First-principles data

formula, space group, case, method, remark, result
ZrSe2, P-3c1, -, optB86b-vdW, -, interlayer sliding barrier 0.25 meV Å⁻²; interlayer slip barrier (harder-to-shear interface if there are two) 0.25 meV Å⁻²
ZrBaO₃, "I4/mcm, No. 140", +6.75% shear deformation between [100] and [001], GGA-PBEsol, doubtful, hole effective mass mh* harmonically averaged over directions 3.190 m_e
YGeO₃, "P2₁/c, No. 14", -, r2SCAN meta-GGA, -, calculated smallest direct gap 3.66 eV
KSn2Cl5, I4/mcm, electrons, HSE06 with spin–orbit coupling, -, S at carrier concentration 1e+18 cm⁻³ and T = 300 K -512 μV K⁻¹; S at carrier concentration 1e+19 cm⁻³ and T = 300 K -314 μV K⁻¹; S at carrier concentration 1e+20 cm⁻³ and T = 300 K -129 μV K⁻¹; S at carrier concentration 1e+21 cm⁻³ and T = 300 K -72 μV K⁻¹
Ir₅W₃, "Amm2, No. 38", -, DFT-LDA, doubtful: it includes the strain energy of another functional's geometry, enthalpy of formation -0.34 eV per atom
GaRh5S8, F-43m, -, r2SCAN meta-GGA, -, net spin moment 0.14 μ_B/atom
Ir₃InBa₄O₁₂, "C2/m, No. 12", -, HSE06 hybrid DFT, -, calculated smallest direct gap 0.92 eV
NiO₂, "P6₃mc, No. 186", -, r²SCAN+U+rVV10, -, formation energy relative to the convex hull 155 meV/atom; density 5.21 g cm⁻³
ordered Ta₀.₅Nb₀.₅VN₂, "P6̄m2, No. 187", "substitutional O impurity at the N site (next to 3 Ta and 3 V), sublattice concentration 1/16", HSE06 hybrid DFT, -, electronic density of states near the Fermi level (within about 0.4 eV) 0.122 states/eV per atom
NpBaCs₂F₈, "I4̄m2, No. 119", -, r²SCAN+U, -, mean Bader charge on cesium atoms 0.92 e; mean Bader charge on barium atoms 1.75 e; mean Bader charge on neptunium atoms 2.84 e; mean Bader charge on fluorine atoms -0.80 e
MoGd₂O₆, "I4₁/acd, No. 142", T = 300 K, r2SCAN meta-GGA, -, lattice thermal conductivity 2.8 W/m·K; isotopically pure lattice thermal conductivity 2.8 W/m·K; lattice thermal conductivity at a grain size of 100 nm 2.5 W/m·K; phononic thermal diffusivity 1.2 mm²/s; CV 2.40 MJ/(m³ K); heat-capacity-weighted anharmonic linewidth-to-frequency ratio in percent 3.4
Pt₂Ca₃Ba₂, "C2/m, No. 12", -, r2SCAN meta-GGA, -, plasma energy ħω_p 2.13 eV; Fermi velocity vF (rms) 3.43 ×10⁵ m/s; figure of merit ρ0λ 39.2 ×10⁻¹⁶ Ω m²; min. plasma freq. 2.01 eV; largest intraband plasma frequency 2.30 eV; ρ × λ (best axis) 32.7 ×10⁻¹⁶ Ω m²